When the rhombohedral Ge4As2Te7(0001)/rhombohedral Ba2NF(0001) interface is calculated with r2SCAN+rVV10, the shortest film–substrate distance is 3.25 angstrom.

We ran DFT-LDA on the (110) surface plane of orthorhombic barium zincate (BaZnO2) [Pna2_1] (9.6 Å thick film) (remark: doubtful: it includes the strain energy of another functional's geometry) and found that its E_surf is 0.77 J/m2.

When orthorhombic intermetallic VMo5 [Cmmm] is calculated with r2SCAN meta-GGA, the elastic modulus c44 is 94.6 GPa, the elastic modulus c55 is 162 GPa and the elastic modulus c66 is 94.1 GPa.

We ran r2SCAN with HSE06 band edges on H-terminated diamond(100) contacted by TiZn2 (remark: this method failed its lab check) and found that its Schottky barrier height for electrons is 4.94 eV and its Schottky barrier height for holes is 0.36 eV.

When monoclinic KHBr [C2/m] is calculated with r2SCAN + SOC, the electronic band gap at the r2SCAN+SOC level is 5.49 eV.

When hexagonal intermetallic Pd3Pt [P-6m2] is calculated with r2SCAN meta-GGA, the Curie temperature is 392 K, the magnetic transition temperature (MFA) is 474 K, the Weiss temperature is 469 K and the magnon bandwidth W is 852 meV.

When Sc2N [P63mc] is calculated with r2SCAN meta-GGA, the density of states at the Fermi energy is 0.36 per eV per atom.

When the V_Ba defect in tetragonal BaGe2As2 [P4_2mc] (2a site, fractional coordinates 0, 0, 0, growth limit where the defect forms most readily) is calculated with r2SCAN+rVV10 with HSE06 band edges, the E_f(q = 0, EF = E_VBM) is 0.95 eV, the E_f(q = -1, EF = E_VBM) is 0.96 eV and the E_f(q = -2, EF = E_VBM) is 1.00 eV.